Calculated properties

LuBiO₃ [C2/c], O monovacancy (V_O), crystallographic site 8f, atomic coordinates (0.15, 0.04, 0.83)
functional: DD-RSH-CAM
remark: further charges may be stable
(2+/0) CTL above the VBM: 3.57 eV
(2+/0) CTL below the CBM: 1.33 eV
(0/2−) CTL above the VBM: 4.03 eV
(0/2−) CTL below the CBM: 0.87 eV

TbErAg2Se4 [Cmm2], Zr on Er's site
functional: r²SCAN with HSE06 band edges
remark: further charges may be stable; 4f levels left out
(1+/0) CTL above the VBM: 1.21 eV
(1+/0) CTL below the CBM: 0.61 eV

non-crystalline La₂Si₂O₇, substitutional Al on the La site (Al_La), mean of the individual site values
functional: HSE
remark: this method failed its lab check; a learned potential made the glass; the carrier often lies away from the defect
(0/1−) CTL above the VBM: 5.24 eV
(0/1−) CTL below the CBM: 0.59 eV

α-NaSbS₂, Na antisite on the Sb site (Na_Sb)
functional: HSE
remark: further charges may be stable
(0/2−) CTL above the VBM: 0.25 eV
(0/2−) CTL below the CBM: 1.32 eV

AlN [P4₂/mnm], substitutional Be on the Al site (Be_Al)
functional: r²SCAN with HSE06 band edges
remark: further charges may be stable
(0/1−) CTL above the VBM: 1.54 eV
(0/1−) CTL below the CBM: 3.66 eV

chalcopyrite ZnSiAs2 [I-42d], interstitial As
functional: r²SCAN with HSE06 band edges
(1+/0) CTL above the VBM: 0.77 eV
(1+/0) CTL below the CBM: 1.00 eV
(0/1−) CTL above the VBM: 1.06 eV
(0/1−) CTL below the CBM: 0.71 eV

2H-MoS₂, vacancy-N pair (V_S–N_S)
functional: HSE
remark: N_S–v_S(-2) has its parts in two layers; at or just beyond a band edge in HSE06
(1−/2−) CTL above the VBM: 1.44 eV
(1−/2−) CTL below the CBM: 0.00 eV

HfZrO₄ [Pc], W-Al pair (W_Hf–Al_Hf), ordered arrangement of the alloy atoms
functional: r²SCAN
(2+/1+) CTL above the VBM: 0.14 eV
(1+/0) CTL above the VBM: 2.74 eV
(0/1−) CTL above the VBM: 3.17 eV
(1−/2−) CTL above the VBM: 3.98 eV

K₃Au₃Sb₂ [R3̄m], substitutional Sr on the Au site (Sr_Au)
functional: HSE
remark: further charges may be stable
(1+/0) CTL above the VBM: 1.38 eV
(1+/0) CTL below the CBM: 0.01 eV

ScVO4 [Cmcm], Sc vacancy
functional: HSE
remark: further charges may be stable
(1−/3−) CTL above the VBM: 1.71 eV
(1−/3−) CTL below the CBM: 2.92 eV

HfO2 [Pca21], interstitial Ar
functional: r²SCAN with HSE06 band edges
(4+/3+) CTL above the VBM: 0.12 eV
(4+/3+) CTL below the CBM: 5.96 eV
(3+/2+) CTL above the VBM: 0.90 eV
(3+/2+) CTL below the CBM: 5.19 eV
(2+/0) CTL above the VBM: 1.36 eV
(2+/0) CTL below the CBM: 4.73 eV

La3SbS6 [Cmc21], Te on Sb's site
functional: r²SCAN+rVV10 with HSE06 band edges
(0/1−) CTL above the VBM: 0.69 eV
(0/1−) CTL below the CBM: 1.30 eV

SrGa2Ge2O8 [P21/c], Al on Ge's site, site 4e at 0.06 0.08 0.74
functional: r²SCAN with HSE06 band edges
remark: further charges may be stable
(0/1−) CTL above the VBM: 2.05 eV
(0/1−) CTL below the CBM: 3.10 eV

Nb₂P₄O₁₅ [P2₁], substitutional S on the O site (S_O), 2a site at (0.16, 0.21, 0.32)
functional: r²SCAN with HSE06 band edges
remark: further charges may be stable
(4+/3+) CTL above the VBM: 0.74 eV
(4+/3+) CTL below the CBM: 4.60 eV
(3+/2+) CTL above the VBM: 1.65 eV
(3+/2+) CTL below the CBM: 3.70 eV
(2+/0) CTL above the VBM: 2.73 eV
(2+/0) CTL below the CBM: 2.61 eV

Sr₂ZnSbP [P2₁/m], substitutional Li on the Zn site (Li_Zn)
functional: DD-RSH-CAM
(0/1−) CTL above the VBM: 0.01 eV
(0/1−) CTL below the CBM: 1.12 eV

YScO₃ [P6₃cm], interstitial O (Oᵢ)
functional: r²SCAN with HSE06 band edges
(1+/0) CTL above the VBM: 0.79 eV
(1+/0) CTL below the CBM: 4.09 eV
(0/2−) CTL above the VBM: 1.93 eV
(0/2−) CTL below the CBM: 2.95 eV

La2Ag2O2TeSe [P4mm], F on Te's site
functional: r²SCAN with HSE06 band edges
remark: further charges may be stable
(1+/1−) CTL above the VBM: 0.79 eV
(1+/1−) CTL below the CBM: 1.26 eV

non-crystalline TiO₂, substitutional Zn on the Ti site (Zn_Ti), mean of the individual site values
functional: r²SCAN
remark: the same calculation in HSE06 failed its lab check; a learned potential made the glass
(0/1−) CTL above the VBM: 1.39 eV
(1−/2−) CTL above the VBM: 0.66 eV
(0/2−) CTL above the VBM: 1.03 eV

CaZrGeO5 [P-1], N on O's site, site 2i at 0.31 0.89 0.63
functional: DD-RSH-CAM
remark: further charges may be stable
(0/1−) CTL above the VBM: 3.60 eV
(0/1−) CTL below the CBM: 3.72 eV

Cs₃ZnH₅ [I4/mcm], substitutional Al on the Zn site (Al_Zn)
functional: DD-RSH-CAM
remark: further charges may be stable
(1+/0) CTL above the VBM: 4.25 eV
(1+/0) CTL below the CBM: 0.85 eV
(0/1−) CTL above the VBM: 4.33 eV
(0/1−) CTL below the CBM: 0.77 eV

alpha-quartz SiO₂ [P3₂21], H-Mg pair (Hᵢ–Mg_Si)
functional: r²SCAN
(0/1−) CTL above the VBM: 1.39 eV

Ge, substitutional P (P_Ge)
functional: r²SCAN with HSE06 band edges
(1+/0) CTL above the VBM: 0.74 eV
(1+/0) CTL below the CBM: 0.02 eV
experiment: Ge (Fd-3m): defect level below the conduction band = 0.012 eV (for P, shallow donor), defect level below the conduction band = 12 meV (for P, donor ground state)

MgZn3Se4 [I-42m], Li on Mg's site
functional: r²SCAN with HSE06 band edges
remark: further charges may be stable
(0/1−) CTL above the VBM: 0.39 eV
(0/1−) CTL below the CBM: 2.29 eV

non-crystalline Al₂HfO₅, substitutional Se on the O site (Se_O), mean of the individual site values
functional: r²SCAN
remark: the same calculation in HSE06 failed its lab check; a learned potential made the glass
(2+/1+) CTL above the VBM: 1.48 eV
(1+/0) CTL above the VBM: 1.34 eV
(0/1−) CTL above the VBM: 4.15 eV
(2+/0) CTL above the VBM: 1.41 eV